Calculated properties

[r²SCAN+rVV10] NbAs [I41md]: net magnetic moment = 0.0 μB per atom
[r2SCAN] Mn-Co-Ga compound MnCo₄Ga₅ [P4/mmm], (001) slab, terminated by Mn over Ga: work function = 3.6 eV
[r²SCAN with HSE06 band edges] KHfS2F [P21/m], F on S's site, site 2e at 0.66 0.25 0.37, in the growth that favours it most (remark: further charges may be stable): formation energy with Fermi level at valence band top (charge +1) = -1.81 eV
[r²SCAN+rVV10 shifted to the HSE06 gap] barium strontium calcium selenide (BaSrCa₂Se₄) [P2/m]: refractive index at 589 nm (along b) = 2.34, refractive index at 589 nm (at 7° from a) = 2.34, refractive index at 589 nm (nearly perpendicular to the ab plane) = 2.35